crystal	symmetry	functional	volume of the unit cell (12 atoms) [Å³]
In6PAs5	P3m1, no. 156	r2SCAN meta-GGA	336.1
Ta2Pd	I4/mcm	r2SCAN meta-GGA	208.1